DFT results

Formula  Space group  Functional  Result
cubic Sr2MnPoO6  Fm-3m, cubic  r2SCAN+U  volume of the conventional unit cell 538.0 Å³; number of atoms in the cell 40
Ta  Im-3m  PET-MAD-S 1.6 (machine-learned potential)  volume of the conventional unit cell (2 atoms) 36.26 Å³
tetragonal Sn2Co  I4/mcm, tetragonal  PET-OMat-S (machine-learned potential)  volume of the conventional unit cell 223.1 Å³; number of atoms in the cell 12; volume per atom 18.59 Å³
tetragonal MgGeP2  I-42d, tetragonal  LDA  volume of the conventional unit cell 343.3 Å³; number of atoms in the cell 16
triclinic AuSe6Cl2  P-1, triclinic  rev-vdW-DF2  volume of the conventional unit cell 226.8 Å³; number of atoms in the cell 9
LiAuSb  P63/mmc  PBEsol  volume of the conventional unit cell (Z = 2) 117.5 Å³
rhombohedral USn  R-3m, rhombohedral  optB86b-vdW  volume of the conventional unit cell (hexagonal axes) 140.1 Å³; number of atoms in the cell 6
LiMgPdSn  F-43m  PBE  volume of the conventional unit cell (Z = 4) 276.8 Å³
triclinic TiRuTeO7  P-1, triclinic  r2SCAN+rVV10  volume of the conventional unit cell (Z = 2) 215.8 Å³; volume per atom 10.79 Å³
TaNbO4  I41  r²SCAN  volume of the conventional unit cell 561.1 Å³; number of atoms in the cell 48; volume per atom 11.69 Å³
c-HfO2  -  SevenNet-0+D3(BJ) (machine-learned potential)  volume of the conventional unit cell 128.7 Å³; number of atoms in the cell 12
NaVO2  I41/a  r²SCAN  volume of the conventional unit cell 326.7 Å³; number of formula units Z 8
monoclinic Hf3Zr2Sb2  C2/m, monoclinic  r²SCAN  volume of the conventional unit cell (14 atoms) 317.4 Å³; volume per atom 22.67 Å³
rhombohedral Hf3ZrCl8  R3m, rhombohedral  HSE06+D3  volume of the conventional unit cell (hexagonal axes) 759.5 Å³; number of formula units Z 3
trigonal TaSi3C2Ge2  P3m1, trigonal  rev-vdW-DF2  volume of the conventional unit cell 120.5 Å³; number of formula units Z 1
MoAl2  Pmmn  r²SCAN  volume of the conventional unit cell 91.96 Å³; number of formula units Z 2